DFT results

[r2SCAN+U shifted to the HSE06 gap] Br2 I4 K2 U1 [#12]: calculated absorption edge offset above Eg = 0.19 eV, E_onset (direct absorption, α = 10/μm) = 4.16 eV, direct optical absorption coefficient α at λ = 589 nm = 0.00 per μm, ideal solar cell efficiency η (thickness L = 0.5 μm, direct absorption) = 4.8 %
[r2SCAN+U shifted to the HSE06 gap] gadolinium manganite [#62]: calculated absorption edge offset above Eg = 0.80 eV, E_onset (direct absorption, α = 10/μm) = 2.91 eV, direct optical absorption coefficient α at λ = 589 nm = 0.018 per μm, ideal solar cell efficiency η (thickness L = 0.5 μm, direct absorption) = 7.1 %
[r2SCAN+rVV10 shifted to the HSE06 gap] ordered ZrSe₀.₅S₁.₅ [#12]: calculated absorption edge offset above Eg = 0.73 eV, E_onset (direct absorption, α = 10/μm) = 2.23 eV, direct optical absorption coefficient α at λ = 589 nm = 2.0 per μm, ideal solar cell efficiency η (thickness L = 0.5 μm, direct absorption) = 14.7 %
[r2SCAN+rVV10 shifted to the HSE06 gap] Ag1 Bi1 Cs1 Rb1 [#40]: calculated absorption edge offset above Eg = 0.51 eV, E_onset (direct absorption, α = 10/μm) = 2.13 eV, direct optical absorption coefficient α at λ = 589 nm = 8.6 per μm, ideal solar cell efficiency η (thickness L = 0.5 μm, direct absorption) = 18.9 %
[r2SCAN+U shifted to the HSE06 gap] CoV2O6 [Amm2]: calculated absorption edge offset above Eg = 0.13 eV, E_onset (direct absorption, α = 10/μm) = 3.18 eV, direct optical absorption coefficient α at λ = 589 nm = 0.00 per μm, ideal solar cell efficiency η (thickness L = 0.5 μm, direct absorption) = 7.4 %
[r2SCAN shifted to the HSE06 gap] SrZnCmRuO6 [Pc]: calculated absorption edge offset above Eg = 0.09 eV, E_onset (direct absorption, α = 10/μm) = 2.89 eV, direct optical absorption coefficient α at λ = 589 nm = 0.00 per μm, ideal solar cell efficiency η (thickness L = 0.5 μm, direct absorption) = 9.1 %
[r2SCAN shifted to the HSE06 gap] Li1 S1 Sb1 Se1 [#9]: calculated absorption edge offset above Eg = 0.02 eV, E_onset (direct absorption, α = 10/μm) = 0.77 eV, direct optical absorption coefficient α at λ = 589 nm = 55 per μm, ideal solar cell efficiency η (thickness L = 0.5 μm, direct absorption) = 5.3 %
[r2SCAN+rVV10 shifted to the HSE06 gap] Au1 Cr1 Te2 [#166]: calculated absorption edge offset above Eg = 1.20 eV, E_onset (direct absorption, α = 10/μm) = 1.74 eV, direct optical absorption coefficient α at λ = 589 nm = 13 per μm, ideal solar cell efficiency η (thickness L = 0.5 μm, direct absorption) = 3.9 %
[r2SCAN shifted to the HSE06 gap] Au2 F5 [#2]: calculated absorption edge offset above Eg = 0.14 eV, E_onset (direct absorption, α = 10/μm) = 1.95 eV, direct optical absorption coefficient α at λ = 589 nm = 18 per μm, ideal solar cell efficiency η (thickness L = 0.5 μm, direct absorption) = 24.6 %
[r2SCAN+rVV10 shifted to the HSE06 gap] Tl3Nd2PmSe6 [C2/m] (remark: 4f levels left out): calculated absorption edge offset above Eg = 0.98 eV, E_onset (direct absorption, α = 10/μm) = 3.40 eV, direct optical absorption coefficient α at λ = 589 nm = 0.00 per μm, ideal solar cell efficiency η (thickness L = 0.5 μm, direct absorption) = 5.7 %
[r2SCAN+rVV10 shifted to the HSE06 gap] ordered CaSn₀.₅Ge₀.₅Te₂ [#10]: calculated absorption edge offset above Eg = 0.18 eV, E_onset (direct absorption, α = 10/μm) = 2.08 eV, direct optical absorption coefficient α at λ = 589 nm = 11 per μm, ideal solar cell efficiency η (thickness L = 0.5 μm, direct absorption) = 25.4 %
[r2SCAN shifted to the HSE06 gap] ordered Na₀.₅Li₀.₅TaS₂ [#164]: calculated absorption edge offset above Eg = 0.98 eV, E_onset (direct absorption, α = 10/μm) = 2.13 eV, ideal solar cell efficiency η (thickness L = 0.5 μm, direct absorption) = 9.3 %
[r2SCAN+rVV10 shifted to the HSE06 gap] Cu2 Mo1 Te4 [#121]: calculated absorption edge offset above Eg = 0.24 eV, E_onset (direct absorption, α = 10/μm) = 1.57 eV, direct optical absorption coefficient α at λ = 589 nm = 46 per μm, ideal solar cell efficiency η (thickness L = 0.5 μm, direct absorption) = 21.2 %
[r2SCAN+rVV10 shifted to the HSE06 gap] RbKHg2Br6 [R3]: calculated absorption edge offset above Eg = 0.88 eV, E_onset (direct absorption, α = 10/μm) = 2.25 eV, direct optical absorption coefficient α at λ = 589 nm = 7.9 per μm, ideal solar cell efficiency η (thickness L = 0.5 μm, direct absorption) = 10.7 %
[r2SCAN+U shifted to the HSE06 gap] La2CoPdO6 [R-3]: calculated absorption edge offset above Eg = 0.16 eV, E_onset (direct absorption, α = 10/μm) = 2.68 eV, direct optical absorption coefficient α at λ = 589 nm = 0.00 per μm, ideal solar cell efficiency η (thickness L = 0.5 μm, direct absorption) = 11.6 %
[r2SCAN+rVV10 shifted to the HSE06 gap] As1 Br1 Cd3 I2 [#6]: calculated absorption edge offset above Eg = 0.11 eV, E_onset (direct absorption, α = 10/μm) = 2.97 eV, direct optical absorption coefficient α at λ = 589 nm = 1.9 per μm, ideal solar cell efficiency η (thickness L = 0.5 μm, direct absorption) = 22.1 %